Crystal  Space group  Method  Bulk modulus [GPa]
Rh2CrGa  Fm-3m  r²SCAN  207